BaCoRuAs2 in I-4m2 was studied in DFT-r2SCAN, where its R at λ = 450 nm equals 36 %, its R at λ = 550 nm equals 42 %, its R at λ = 633 nm equals 45 % and its R at λ = 650 nm equals 45 %.
Within DFT-HSE06, ZnSn2As3 in Cc is found to have a calculated band-gap energy of 0.00 eV.
LaBi2ScO6 in P21 was studied in r²SCAN+rVV10, where its average volume per atom equals 14.7 Å³/atom.
AgMoTeO6 in P-31c was studied in DFT-r2SCAN, where its E(VB) − E(VB−1) in the spin channel of the valence-band maximum equals 0.00 eV.
Within DFT-r2SCAN, Hf2ZrIrAu2Ga3 in Amm2 is found to have a λ_dip (reflectance) of 550 nm and a reflectance at the dip of 47 %.
A cobalt substitutional on tin in A15 Nb3Sn (1/8 substitution) was studied in DFT-HSE06, where its substitutional energy equals 2.42 eV.
The (010) face of Ba2Sn3S8 in Pc was studied in DFT-r2SCAN, where its surface energy γ equals 0.37 J m⁻².
Within r²SCAN+rVV10, Bi12GeO20(100) [I23]/SrIn2O4(001) [Pnma] is found to have a shortest film–substrate distance of 2.17 Å.
Ca4YScS6 in C2/m was studied in MACE-MPA-0 (machine-learned potential), where its lowest ω_opt(Γ) (< 0 if imaginary) equals 91.50 1/cm.
CuU3O10 in P-1 (for T = 300 K) was studied in DFT-r2SCAN, where its 100 × F_cubic/F_harmonic at classical thermal displacements equals 16, its percentage contribution of four-phonon processes to the scattering of heat-carrying phonons equals 11 and its percentage contribution of tunneling to thermal conductivity equals 8.
Within r²SCAN + spin-orbit coupling, electrons in Y3In3TiS8 in R-3m (remark: The undoped crystal's own electrons and holes change the coefficient by 10 μV/K or more up to 10²⁰ per cm³ at 300 K, up to 10²⁰ at 600 K and up to 10²¹ at 900 K, and the second set's often at heavier doping and lower temperature too. Those values, of which some even have their sign reversed, hang on the gap, and on giving electrons and holes the same relaxation time. r2SCAN usually makes a gap too narrow. HSE06 gives these bands a gap of 0.30 eV) is found to have a peak relaxation-time-normalized power factor at 300 K with S at least 100 μV K⁻¹ in absolute value of 4.3 ×10¹⁰ W/(m K² s).
TiFe14Ga in Cmmm was studied in DFT-r2SCAN, where its titanium site moment equals -1.04 Bohr magnetons and its gallium site moment equals -0.11 Bohr magnetons.
An iron substitutional on tin in chalcopyrite MgSnAs2 was studied in DFT-HSE06, where its (−1/−2) double acceptor level above the valence band equals 1.28 eV and its (−1/−2) double acceptor level below the conduction band equals 0.01 eV.
A lead substitutional on silver (3-fold site) in Ag3SiF7 in Cm (1/9 substitution) was studied in MS1 (remark: doubtful: it includes the strain energy of another functional's geometry), where its substitutional energy equals -1.37 eV.
Y2RhIrAl4 in Amm2 was studied in DFT-r2SCAN, where its modulus of rigidity (G) equals 45.8 GPa, its Young's modulus of elasticity equals 119 GPa, its Poisson ratio equals 0.30, its calculated density equals 6.36 g/cc, its bulk modulus equals 94.3 GPa and its elastic anisotropy index Aᵁ equals 0.94.
Electrons in Sr5Te4S in I4/mmm was studied in HSE06 + spin-orbit coupling, where its highest power factor normalised by the relaxation time at 300 K equals 9.3 ×10¹⁰ W/(m K² s), its highest power factor normalised by the relaxation time at 600 K equals 26 ×10¹⁰ W/(m K² s) and its highest power factor normalised by the relaxation time at 900 K equals 46 ×10¹⁰ W/(m K² s).
Ra3Cr2H12 in P-3m1 was studied in DFT-r2SCAN, where its effective mass of electrons equals 1.60 m0.
Within r²SCAN + spin-orbit coupling, Sc2(SO4)3 in R-3c is found to have an energy separation of the spin-split valence bands of 0.00 meV, a VB spin-splitting coefficient α of 0.00 eV Å, a SOC-induced conduction-band spin splitting of 0.00 meV and a SOC-induced spin-splitting parameter α (conduction band) of 0.00 eV Å.
Hg3ZnS3Te in R3m was studied in Stillinger-Weber (force field), where its B_0 equals 66 GPa.
Ta3N5(023) [Cmcm]/MgTi2O5(023) [Cmcm] was studied in r²SCAN+rVV10, where its interfacial work of separation equals 2.18 J m⁻², its shortest film–substrate distance equals 1.96 Å and its interfacial dipole shift equals 0.809 eV.
Y2HfS5 in Pnma was studied in DFT-r2SCAN, where its yttrium phonon band centre equals 140 1/cm, its hafnium phonon band centre equals 120 1/cm and its sulfur phonon band centre equals 250 1/cm.
Within PBEsol+D3, Al2PAs in P-4m2 (-2% biaxial strain in the (110) plane) is found to have a calculated smallest valence-to-conduction band gap at the same k-point of 1.127 eV.
Within optPBE-vdW, TiAg6Al5 in Cmmm is found to have an average volume per atom of 17.1 Å³/atom.
Electrons in TiSe3 in P2_1/m was studied in r²SCAN + spin-orbit coupling (remark: The undoped crystal's own electrons and holes change the coefficient by 10 μV/K or more up to 10¹⁹ per cm³ at 300 K, up to 10²⁰ at 600 K and up to 10²⁰ at 900 K, and the second set's often at heavier doping and lower temperature too. Those values hang on the gap, and on giving electrons and holes the same relaxation time. r2SCAN usually makes a gap too narrow. HSE06 gives these bands a gap of 0.46 eV), where its Seebeck coefficient α for a doping density of 1e+18/cm³ at 600 K equals -135 μV/K, its Seebeck coefficient α for a doping density of 1e+19/cm³ at 600 K equals -161 μV/K, its Seebeck coefficient α for a doping density of 1e+20/cm³ at 600 K equals -251 μV/K and its Seebeck coefficient α for a doping density of 1e+21/cm³ at 600 K equals -126 μV/K.
Within DFT-HSE06, CuV2F12 in P-1 is found to have a calculated direct band gap of 3.49 eV.
Li3Ni3FeO8 in P-1 was studied in r²SCAN+U, where its average volume per atom equals 9.1 Å³/atom.
Within r²SCAN+rVV10, In3AsSe6 in P-1 is found to have an elastic modulus c45 of -1.3 GPa, an elastic modulus c46 of -0.3 GPa and an elastic modulus c56 of -2.5 GPa.
Within DFT-r2SCAN, Ti4TaC4 in I4/m is found to have a D(E_F) with spin-orbit interaction of 0.43 per eV per atom and a cohesive energy per atom with spin-orbit coupling (SOC) of 7.18 eV atom⁻¹.
SrCaMg2In2 in P-3m1 was studied in DFT-r2SCAN, where its ħω_p (intraband, unscreened) equals 3.50 eV, its energy of the lowest plasmon mode equals 10.70 eV, its quasi-static Q_LSPR (−ε_1/ε_2) at 633 nm equals 0.31, its solar absorptance α_s (opaque) equals 42 %, its T_lum (film thickness 10 nm) equals 32 % and its width of the energy range where the principal components of Re ε differ in sign equals 0.00 eV.
Ag3Sn(100) [Pmmn]/YVO4(110) [I4_1/amd] was studied in r²SCAN+rVV10 (remark: this method failed a lab check: work of separation), where its interfacial work of separation equals 0.50 J m⁻².
Electrons in Bi4O7 in P-1 was studied in HSE06 + spin-orbit coupling, where its highest power factor normalised by the relaxation time at 300 K equals 5.4 ×10¹⁰ W/(m K² s), its highest power factor normalised by the relaxation time at 600 K equals 11 ×10¹⁰ W/(m K² s) and its highest power factor normalised by the relaxation time at 900 K equals 14 ×10¹⁰ W/(m K² s).
Within r²SCAN+rVV10 shifted to the HSE06 gap, Cs2AgICl6 in I4/mmm is found to have a n(0) of 3.97, an optical permittivity ε_opt of 15.8, a birefringence in the long-wavelength limit of 2.391, a birefringence at a wavelength of 589 nm of 2.412, a direct absorption edge (α = 1 μm⁻¹) of 0.60 eV and a calculated onset–gap separation (E_onset − E_gap) of 0.10 eV.